First-principles data

compound & symmetry & functional & result \\
\hline
γ-Ca2O4Si & - & r2SCAN & cell volume V 383.3 Å³; number of atoms in the cell 28 \\
O6Pb2TaY & Amm2 & PBE & cell volume V 324.1 Å³; number of formula units Z 2 \\
C5Si4Sn & P3m1 & PBEsol & cell volume V 114.1 Å³; number of atoms in the cell 10 \\
LiS2Sb & P4/mmm & PBEsol & cell volume V (4 atoms) 77.77 Å³ \\
InLuNi & P-62m & r2SCAN & cell volume V (9 atoms) 171.5 Å³ \\
La3Ir4Si3 & Cmcm & PBE & cell volume V 829.2 Å³; number of atoms in the cell 40 \\
CaSiSr & F-43m & MACE-MPA-0 (machine-learned potential) & cell volume V 389.8 Å³; number of atoms in the cell 12 \\
Bi4Ge5Te11 & Cm & r2SCAN+D4 & cell volume V 1265 Å³; number of atoms in the cell 40 \\